According to a thermal average over PBEsol's bands (fitted to HSE06's, with spin-orbit coupling), Sr₃CaS₄ in Cmmm, orthorhombic has a valence-band conductivity effective mass based on HSE06 bands of 0.941 m₀.